Fe2Co6PdPtNi6 (space group I4mm, #107) by MACE-MPA-0 (machine-learned potential) -> cell volume V 376.4 Å³, number of formula units Z 2, volume per atom 11.76 Å³
BaRh2Sn (space group Pmmn, #59) by PBEsol -> cell volume V (Z = 2) 189.2 Å³
Ga4GeSb2Se (space group I-4, #82) by r²SCAN+rVV10 -> cell volume (Z = 2) 414.1 Å³
PdCu5 (space group P-62m) by PET-MAD-S 1.6 (machine-learned potential) -> unit-cell volume 72.77 Å³, number of formula units Z 1
Bi (space group Im-3m) by SevenNet-l3i5 (machine-learned potential) -> volume of the conventional unit cell (2 atoms) 63.25 Å³
LiVPtCd (space group F-43m, #216) by TM -> conventional cell volume 236.7 Å³, number of atoms in the cell 16
Ta3CuAu2Zn6 (space group Cmmm, #65) by r²SCAN+rVV10 -> unit-cell volume (Z = 2) 360.5 Å³, volume per atom 15.02 Å³
ordered ZnS0.25Se0.75 (space group Pmm2, #25) by optB88-vdW -> cell volume 163.1 Å³, number of atoms in the cell 8
La2LiCuSi2 (space group P-6m2, #187) by MACE-MPA-0 (machine-learned potential) -> cell volume V (Z = 1) 133.5 Å³, volume per atom 22.25 Å³
CsKCaH4 (space group I4mm, #107) by PET-OMAD-S+D3(BJ) (machine-learned potential) -> unit cell volume 274.4 Å³, number of atoms in the cell 14, volume per atom 19.60 Å³
In3AlN2SbP (space group Cm) by LDA -> volume of the unit cell (Z = 2) 321.4 Å³
LiHgSBr (space group P3m1, #156) by PET-OMat-S (machine-learned potential) -> unit cell volume (4 atoms) 107.4 Å³
Co5Al (space group Cmmm, #65) by r2SCAN -> cell volume 135.5 Å³, number of formula units Z 2
BaAl2ZrO6 (space group R32) by HSE06 -> volume of the conventional unit cell (hexagonal axes) 323.1 Å³, number of formula units Z 3, volume per atom 10.77 Å³
Ca2Ag6Zn11 (space group R-3m, #166) by r2SCAN -> unit-cell volume (hexagonal axes, Z = 3) 969.0 Å³, volume per atom 17.00 Å³
Cs2PtC2 (space group P-3m1, #164) by r2SCAN -> cell volume 146.2 Å³, number of atoms in the cell 5
TiTe4 (space group P4/mcc, #124) by r2SCAN -> unit-cell volume (10 atoms) 302.8 Å³, volume per atom 30.28 Å³
SrHN (space group Cmcm, #63) by PBEsol -> unit cell volume (Z = 4) 175.6 Å³, volume per atom 14.63 Å³
Y4NS3 (space group I4/mmm, #139) by optB88-vdW -> conventional cell volume 316.0 Å³, number of atoms in the cell 16
PtNiSi (space group F-43m, #216) by r2SCAN -> unit cell volume (Z = 4) 172.4 Å³
BaRuN3 (space group Cmcm, #63) by r2SCAN -> unit-cell volume (Z = 4) 319.9 Å³, volume per atom 16.00 Å³
HgCrO4 (space group Cmcm) by r²SCAN+rVV10 -> unit cell volume 349.4 Å³, number of atoms in the cell 24, volume per atom 14.56 Å³
GeSbTe3 (space group R3m) by vdW-DF3-opt1 -> unit-cell volume (hexagonal axes, 15 atoms) 443.0 Å³
In5Ga3Se8 (space group P3m1) by LDA -> volume of the unit cell 423.2 Å³, number of formula units Z 1
Hf2N2Se (space group P6_3/mmc, #194) by vdW-DF3-opt1 -> cell volume (10 atoms) 147.9 Å³
NbMo2In9 (space group Fmmm, #69) by HSE12s -> volume of the conventional unit cell 973.8 Å³, number of formula units Z 4
ClBr (space group P21/c) by LDA -> cell volume V (Z = 4) 211.3 Å³
SnGe (space group R3m, #160) by PBE+D3 -> unit cell volume (hexagonal axes) 909.3 Å³, number of formula units Z 15, volume per atom 30.31 Å³
Ni3SiO5 (space group R-3, #148) by r²SCAN+U -> conventional cell volume (hexagonal axes, Z = 6) 641.5 Å³, volume per atom 11.88 Å³
Ta6NiPt3 (space group Amm2, #38) by r2SCAN -> volume of the unit cell (20 atoms) 330.3 Å³
VRuNiSi3 (space group R3m, #160) by r2SCAN -> unit cell volume (hexagonal axes, 18 atoms) 255.7 Å³
BaPb2I6 (space group R-3, #148) by vdW-DF-cx -> unit cell volume (hexagonal axes) 1203 Å³, number of formula units Z 3, volume per atom 44.57 Å³